Calculated properties

When InSbS4 (P2/m, monoclinic) is calculated with r²SCAN+rVV10, the total magnetization is 0.00 μB per formula unit. We ran r²SCAN on SrCaAl4 (F-43m) and found that its total magnetization is 0.00 μB per formula unit. When NbTi2C2N (P-3m1, trigonal) is calculated with r²SCAN, the total magnetization is 0.00 μB per formula unit. We ran HSE on Zn2ThAcSiAsO2 (P4mm, tetragonal) and found that its total magnetization is 0.00 μB per formula unit. When CaCO3 (P213, cubic) is calculated with GGA-PBE, the total magnetization is 0.00 μB per formula unit. We ran rSCAN on PtFe3Li3O8 (R-3m, rhombohedral) (remark: not the ground state) and found that its total magnetization is 15.00 μB per formula unit. When HgNO3 (P21/c, monoclinic) is calculated with r²SCAN+rVV10, the total magnetization is 0.00 μB per formula unit. We ran PBEsol+U on NiCeAs (P63/mmc, hexagonal) and found that its total magnetization is 0.77 μB per formula unit. We ran r²SCAN on Ta9Na8N18 (C2/m, monoclinic) and found that its total magnetization is 0.00 μB per formula unit. We ran r²SCAN on TaCrO4 (I41md, tetragonal) (remark: the magnetic order is undecided) and found that its total magnetization is 3.0 μB per formula unit. We ran r²SCAN on Ir2Np2Si (I4/mmm, tetragonal) and found that its total magnetization is 0.00 μB per formula unit. When SnFeMnTi (F-43m, cubic) is calculated with r²SCAN, the total magnetization is 4.87 μB per formula unit. When MoNb3S8 (P-6m2, hexagonal) is calculated with PBE+D3(BJ), the total magnetization is 0.01 μB per formula unit. When WTaLiO6 (R3, rhombohedral) is calculated with r²SCAN, the total magnetization is 0.00 μB per formula unit. When B2 FeCo is calculated with GGA-PBE, the total magnetization is 4.45 μB per formula unit. We ran r²SCAN on TiUK2O6 (Fm-3m, cubic) and found that its total magnetization is 0.00 μB per formula unit. When PtSrSbF (P4/nmm, tetragonal) is calculated with r²SCAN, the total magnetization is 0.00 μB per formula unit. When VNaO2F2 (P21, monoclinic) is calculated with r²SCAN, the total magnetization is 0.00 μB per formula unit. When La3GdO6 (Ia-3) is calculated with r²SCAN (remark: the magnetic order is undecided), the total magnetization is 7.0 μB per formula unit. When In2Nb3Se4S2 (P-6m2) is calculated with r²SCAN+rVV10, the total magnetization is 0.00 μB per formula unit. We ran r²SCAN+SOC on AlAg2Ti (P4/mmm, tetragonal) (remark: another spin order may be lower) and found that its total magnetization is 1.22 μB per formula unit. We ran WC on MnHgMg2Te4 (P3m1, trigonal) (remark: not the ground state) and found that its total magnetization is 5.00 μB per formula unit. We ran HSE on SrZn2O3 (Immm) and found that its total magnetization is 0.00 μB per formula unit. When V12N13 (P-6m2, hexagonal) is calculated with r²SCAN, the total magnetization is 0.00 μB per formula unit.